Calculated properties

compound & symmetry & method & result \\
\hline
hexagonal Fe6BSi2 & P-62m & HSE06 & volume of the unit cell (Z = 1) 98.89 Å³ \\
TlPF6 & R-3m & PET-MAD-S 1.6 (machine-learned potential) & cell volume (hexagonal axes, Z = 3) 354.6 Å³ \\
monoclinic Cu2CdPbS2Se2 & C2 & r²SCAN+rVV10+SOC & unit cell volume (Z = 2) 372.1 Å³ \\
Ag2PdCl4 & Cmce & r²SCAN+rVV10 & volume of the unit cell 639.2 Å³; number of atoms in the cell 28 \\
orthorhombic FePtPdCu & F222 & r2SCAN & conventional cell volume 217.4 Å³; number of formula units Z 4 \\
orthorhombic Ca3Zn4Ge4 & Immm & r2SCAN & conventional cell volume (Z = 2) 448.6 Å³; volume per atom 20.39 Å³ \\
orthorhombic SrCuPuSe3 & Cmcm & r²SCAN+rVV10 & cell volume V (24 atoms) 597.6 Å³; volume per atom 24.90 Å³ \\
Ta4TiV3Fe4 & P2/m & HSE06 & unit cell volume (12 atoms) 165.2 Å³ \\